Computed values

Fe-Ir compound FeIr7 (No. 225); SevenNet-0 (machine-learned potential) (remark: not the ground state); volume of the unit cell: 456.7 Å³; number of formula units Z: 4
lanthanum yttrium oxide (La3YO6) (No. 156); MACE-MPA-0 (machine-learned potential); volume of the unit cell: 158.8 Å³; number of atoms in the cell: 10
manganese telluride (MnTe) (No. 136); HSE06 (remark: not the ground state); volume of the unit cell (8 atoms): 276.8 Å³
calcium magnesium gallium telluride (CaMgGa4Te8) (No. 81); r2SCAN; volume of the unit cell (Z = 1): 482.4 Å³; volume per atom: 34.46 Å³